Computed values

Calculations on Li$_{2}$Na$_{2}$TlRb$_{3}$Te$_{4}$ (Fmm2, orthorhombic) with hybrid DFT (HSE06) yield a density of 4.155 g/cm³, a mean distance to the nearest neighbour of 3.214 Å, a lattice constant a of 10.08 Å, a lattice constant b of 10.07 Å, a lattice constant c of 16.22 Å and a mean distance from the Tl site to its 9 nearest neighbours of 3.670 Å.